Y2AgSi3 (Imm2) by r²SCAN => bulk modulus K 100 GPa
Ba6SrIn2 (C2/m) by r²SCAN => bulk modulus K 12 GPa
C2H7FeO8P (P21/c) by r2SCAN+U+rVV10 => bulk modulus K 47 GPa
tetragonal Pd5InAl (P4/mmm) by r²SCAN => bulk modulus K 150 GPa
TaV4Mn (F-43m) by r²SCAN => bulk modulus K 162 GPa
HfZr2Pd4As4 (Pm) by r²SCAN => bulk modulus K 135 GPa
monoclinic Fe3Co4 (C2/m) by r²SCAN => bulk modulus K 198 GPa
cubic Pb2Lu2O7 (Fd-3m) by r²SCAN => bulk modulus K 164 GPa
FePtCu (P21/m) by r²SCAN => bulk modulus K 187 GPa
tetragonal ErCoGa5 (P4/mmm) by r²SCAN => bulk modulus K 99 GPa
monoclinic VW2Mo2 (C2/m) by r²SCAN => bulk modulus K 277 GPa
orthorhombic GeSeS (Pmmn) by r2SCAN+D4 => bulk modulus K 31 GPa